formula & symmetry & functional & remark & result \\
\hline
HgSe₄Zn₃ & #215 & PBEsol & - & unit cell volume (8 atoms) 190.7 Å³ \\
AlClSe & #156 & PET-OMAD-S+D3(BJ) (machine-learned potential) & - & unit cell volume (3 atoms) 73.15 Å³; volume per atom 24.38 Å³ \\
K2NiF4-type F₄MgRb₂ & #139 & PET-MAD-S 1.6 (machine-learned potential) & - & unit cell volume 226.2 Å³; number of formula units Z 2; volume per atom 16.16 Å³ \\
Cd₅Se₄Te & #22 & Stillinger-Weber (force field) & - & unit cell volume 1154 Å³; number of formula units Z 4; volume per atom 28.86 Å³ \\
Li6NO5I & F-43m & vdW-DF2 & - & unit cell volume 593.5 Å³; number of formula units Z 4 \\
Ag₃KO₆Rb₂ & #10 & PBEsol & - & unit cell volume (12 atoms) 199.2 Å³ \\
Au₂SSe₂Si & #36 & HSE06 & doubtful: it relaxed to a cell whose proportions differ from the given one's by over 8% & unit cell volume 697.9 Å³; number of atoms in the cell 24 \\
As₂MgO₆ & #162 & r²SCAN+D4 & - & unit cell volume 88.53 Å³; number of atoms in the cell 9 \\
N₃Pa₂Zr & #164 & r2SCAN & - & unit cell volume (Z = 1) 84.18 Å³; volume per atom 14.03 Å³ \\
AsO₈VY₂ & #119 & PET-OMAD-S (machine-learned potential) & - & unit cell volume (Z = 2) 316.0 Å³ \\
IrPt₂Sc₄Zn & #166 & BEEF-vdW & - & unit cell volume (hexagonal axes, 24 atoms) 432.4 Å³; volume per atom 18.02 Å³ \\
Mg3Pd3Ga2 & Cmcm & PET-OMAD-S (machine-learned potential) & - & unit cell volume 539.2 Å³; number of formula units Z 4; volume per atom 16.85 Å³ \\